Simulation summary

[r2SCAN+rVV10] (110) AgPb4O4Cl surface (P4/n), Pb termination above O, from the bulk band edges: conduction band minimum below the vacuum level = 2.41 eV
[r2SCAN+rVV10] Cs4Bi2O5 (P-1): ρ = 6.10 g cm⁻³, energy relative to the most stable decomposition products = 25 meV/atom, cohesion energy = 3.55 eV atom⁻¹
[r²SCAN] MnFe2B4 (Immm): logarithmic volume derivative of the magnetic moment = 1.42, bulk modulus (K) = 230 GPa
[r²SCAN] Rh2AuIn (P4/mmm): local magnetic moment on Rh = 0.34 μ_B, local magnetic moment on Au = 0.07 μ_B
[HSE06] chalcopyrite ZnSnP2, substitutional Sb impurity at the Sn site (SbSn): charge-state transition level (+1/0) referenced to the VBM = 1.38 eV, charge-state transition level (+1/0) under the CBM = 0.30 eV
[GGA-PBEsol] Zn2C (P6_3/mmc), using the Al2C cell parameters: wavenumber of the lowest-lying optical phonon at the Brillouin zone centre (negative if imaginary) = 21.39 cm^-1
[r²SCAN] CaAg2SiS3Se (P1): wavenumber of the lowest-lying optical phonon at the Brillouin zone centre (negative if imaginary) = 41.10 cm^-1
[r2SCAN, harmonic] NaSbF6 (Fm-3m): lowest zone-center optical phonon frequency from r2SCAN (imaginary modes shown as negative) = -31 cm^-1, r2SCAN frequency of the highest-lying Γ phonon before the LO-TO correction = 654 cm^-1, lowest phonon frequency at cell-doubling wave vectors from r2SCAN (negative values denote imaginary modes) = -31 cm^-1, softest unstable phonon frequency calculated with the r2SCAN functional (negative, or 0 if there is none) = -31 cm^-1, r²SCAN maximum phonon frequency ω_max = 698 cm^-1
[r²SCAN] Cd3HgSe2Te2 (P3m1): average volume per atom = 32.1 Å³ per atom
[GGA-PBEsol] SrO2 (Cmcm): wavenumber of the lowest-lying optical phonon at the Brillouin zone centre (negative if imaginary) = 105.2 cm^-1
[HSE06] Sr2CN2F2 (P-3m1), -1% uniaxial strain along [1-100]: a = 4.016 Å, c-axis lattice parameter = 8.384 Å, ρ = 3.568 g cm⁻³, mean nearest-neighbour distance = 1.947 Å, distance from strontium to the closest atom in its first coordination shell = 2.488 Å, longest Sr bond length in the first coordination shell = 2.647 Å
[r²SCAN] TbNiB4 (I4/mmm): elastic modulus c11 = 404 GPa, elastic modulus c12 = 112 GPa, elastic modulus c13 = 64.1 GPa, elastic modulus c33 = 498 GPa, elastic modulus c44 = 130 GPa, elastic modulus c66 = 152 GPa
[r²SCAN] CaTeF6 (C2/m): average volume per atom = 19.5 Å³ per atom
[r2SCAN with HSE06's shift] glassy As34S34Se32 (remark: a learned potential made the glass): index of refraction (n) for 1550 nm light = 2.621
[HSE06] LiTlMnBr4 (I-4): calculated smallest valence-to-conduction band separation at the same k-point = 4.32 eV, bandgap calculated with spin–orbit coupling (SOC) = 3.88 eV
[r²SCAN] (120) MnVO3-II surface, O (out of MnO2) termination above O, MnO (out of MnO2) and 2 V: work function Φ = 4.68 eV
[r2SCAN+U] (100) Sr3CoRuO6 surface (C2/c), O termination above Sr, from the bulk band edges: conduction band minimum below the vacuum level = 3.34 eV
[HSE06] GdMoN3 (Cmcm): largest on-site spin moment = 6.845 μ_B
[r2SCAN+D3(BJ)] C6H14N2Te10 (P-1): formation energy = 0.25 eV atom⁻¹
[HSE06] (10-10) Sr2CaBi2 surface (P-3m1), half a layer of Ca termination above SrBi, from the bulk band edges: conduction band minimum below the vacuum level = 2.25 eV
[PET-MAD-S 1.6 (machine-learned potential)] T′-La2CuO4: wavenumber of the lowest-lying optical phonon at the Brillouin zone centre (negative if imaginary) = 113.6 cm^-1
[r²SCAN] WPt3Zn2 (P4/mmm): avg. Bader vol. (W) = 13.2 Å3, avg. Bader vol. (Pt) = 17.7 Å3, avg. Bader vol. (Zn) = 10.5 Å3
[r2SCAN+U] SrIn2UBr8 (P-1): size of the spin moment per uranium atom with spin-orbit interaction included = 1.85 μ_B, total spin magnetization with SOC = 1.90 μB per formula unit
[r²SCAN] WNi12Sn3 (P4/mmm): imaginary part of the interband dielectric function at 0.5 eV = 53, imaginary part of the interband dielectric function at 0.75 eV = 60, imaginary part of the interband dielectric function at 1 eV = 64, imaginary part of the interband dielectric function at 1.25 eV = 56, imaginary part of the interband dielectric function at 1.5 eV = 44, imaginary part of the interband dielectric function at 2 eV = 22